{"formula": "A15 Mo3Ge", "xc": "r2SCAN", "formation energy [eV/atom]": -0.15, "expt.": "formation enthalpy = -21 kJ/mol"}
{"formula": "Pa2LiKS5", "sg": "I4/mcm, tetragonal", "xc": "HSE06", "sizes of the largest moments within atomic spheres (Pa) [μB]": 0.85}